Simulation summary

GGA-PBE predicts that InGaTe2 (I222) has a volume of the unit cell (16 atoms) of 500.4 Å³. r²SCAN predicts that Ra₃GaN₃ (Cmce, No. 64) has a cell volume (56 atoms) of 1228 Å³. SCAN gives U (Cmcm) a volume of the unit cell of 74.69 Å³, a number of atoms in the cell of 4 and a volume per atom of 18.67 Å³. SCAN+rVV10 gives C₁₈H₄Cl₄As₄S₄ (P1̄, No. 2) a cell volume of 534.8 Å³ and a number of atoms in the cell of 34. MACE-MPA-0 (machine-learned potential) gives CaSnS₂ (P4/nmm, No. 129) a unit-cell volume of 195.5 Å³ and a number of atoms in the cell of 8. revPBE gives hexagonal Na₃Sb (P6₃/mmc, No. 194) a unit cell volume of 249.9 Å³, a number of atoms in the cell of 8 and a volume per atom of 31.24 Å³. r²SCAN predicts that fluorite-type LaH2 (Fm-3m) has a unit cell volume (Z = 4) of 181.9 Å³. WC predicts that rutile GeO₂ has a unit cell volume of 56.97 Å³, a number of formula units Z of 2 and a volume per atom of 9.495 Å³.